First-principles data

| Formula | Method | Remark | Result |
|---|---|---|---|
| HfS2 on MoTeS | r2SCAN+rVV10 | - | interlayer adhesion energy 15.6 meV/Å^2; interlayer spacing 3.32 Å; interface dipole potential step -0.00575 eV |
| 1L-CF/1L-CdI$_{2}$ | r2SCAN+rVV10 | - | interlayer adhesion energy 10.7 meV/Å^2; interlayer spacing 3.23 Å |
| 1L-SnS/1L-MoSe$_{2}$ | r2SCAN+rVV10 | - | interlayer adhesion energy 19.64 meV/Å^2; interlayer spacing 3.367 Å; interface dipole potential step -0.076 eV |
| 1L-GaTe/1L-Mo$_{0.75}$W$_{0.25}$Te$_{2}$ | r2SCAN+rVV10 | - | interlayer adhesion energy 14.1 meV/Å^2; interlayer spacing 3.88 Å; interface dipole potential step -0.0315 eV |
| WSTe on SnSe2 | r2SCAN+rVV10 | unreliable, as it has next to no gap | interlayer adhesion energy 16.75 meV/Å^2; interlayer spacing 3.676 Å |
| 1L-MoS$_{2}$/1L-PtS$_{2}$ | r2SCAN+rVV10 | - | interlayer adhesion energy 16.1 meV/Å^2; interlayer spacing 3.39 Å; interface dipole potential step -0.0125 eV |
| 1L-GeSe/1L-SnSe$_{2}$ | r2SCAN+rVV10 | unreliable, as it has next to no gap | interlayer adhesion energy 18.55 meV/Å^2; interlayer spacing 3.303 Å; interface dipole potential step -0.503 eV |
| 1L-MoSeS/1L-Mo$_{0.5}$W$_{0.5}$S$_{2}$ | r2SCAN+rVV10 | - | interlayer adhesion energy 17.62 meV/Å^2; interlayer spacing 3.393 Å; interface dipole potential step 0.024 eV |
| 1L-MoTeS/1L-WTeS | r2SCAN+rVV10 | - | interlayer adhesion energy 17.84 meV/Å^2; interlayer spacing 3.326 Å; interface dipole potential step 0.046 eV |
| 1L-Mo$_{0.25}$W$_{0.75}$S$_{2}$/1L-MoTe$_{2}$ | r2SCAN+rVV10 | - | interlayer adhesion energy 17.5 meV/Å^2; interlayer spacing 3.66 Å; interface dipole potential step 0.0769 eV |
| 1L-WS$_{2}$/1L-PtSeTe | r2SCAN+rVV10 | - | interlayer adhesion energy 15.8 meV/Å^2; interlayer spacing 3.66 Å; interface dipole potential step 0.0797 eV |
| 1L-MoSe$_{2}$/1L-BiTeBr | r2SCAN+rVV10 | unreliable, as it has next to no gap | interlayer adhesion energy 12.61 meV/Å^2; interlayer spacing 3.495 Å |
| 1L-Mo$_{0.25}$W$_{0.75}$Te$_{2}$/1L-WSe$_{2}$ | r2SCAN+rVV10 | - | interlayer adhesion energy 17.41 meV/Å^2; interlayer spacing 3.722 Å; interface dipole potential step -0.041 eV |
| 1L-ZrSe$_{3}$/1L-PdSe$_{2}$ | r2SCAN+rVV10 | - | interlayer adhesion energy 15.37 meV/Å^2; interlayer spacing 3.359 Å; interface dipole potential step -0.067 eV |
| 1L-WSSe/1L-Mo$_{0.75}$W$_{0.25}$S$_{2}$ | r2SCAN+rVV10 | - | interlayer adhesion energy 18.0 meV/Å^2; interlayer spacing 3.47 Å; interface dipole potential step -0.0856 eV |
| 1L-ZnPS$_{3}$/1L-GaGeTe | r2SCAN+rVV10 | - | interlayer adhesion energy 12.9 meV/Å^2; interlayer spacing 3.69 Å; interface dipole potential step -0.0255 eV |
| 1L-PtSe$_{2}$/1L-Sb$_{2}$Te$_{3}$ | r2SCAN+rVV10 | - | interlayer adhesion energy 15.5 meV/Å^2; interlayer spacing 3.45 Å; interface dipole potential step 0.138 eV |
| 1L-ZrS$_{2}$/1L-PdS$_{2}$ | r2SCAN+rVV10 | - | interlayer adhesion energy 14.5 meV/Å^2; interlayer spacing 3.22 Å; interface dipole potential step 0.128 eV |